Computed values

crystal; space group; case; functional; remark; result
Sc3Zr2TiN6; C2/m, #12; -; r²SCAN; metallic, and in good metals electrons carry most of the heat; "K/G 1.35; vl 9.28 km s⁻¹; sound velocity vT (shear mode) 5.66 km s⁻¹; vm 6.25 km s⁻¹; T_Debye 830 K; minimum phonon thermal conductivity 2.3 W/(m·K)"
Cd3Mn on amorphous Al2O3; -; -; r2SCAN with HSE06 band edges; "a learned potential made the glass; doubtful"; barrier height ΦBp 4.528 eV
ZrNb2ReS8; P3m1, #156; applied [1-100]–[11-20] shear of +2.25%; r2SCAN+D3(BJ); -; "density of states N(E) averaged over approximately EF ± 0.4 eV 0.553 states/eV per atom; E_strain 0.849 meV/atom; stress in shear 0.767 GPa"
La2VIr3Ge4; P-4m2, #115; -; r²SCAN; -; "shear modulus 42.0 GPa; elastic modulus 115 GPa; Poisson's ratio 0.37; mass density 10.4 g/cm³; B 142 GPa; AU 0.46"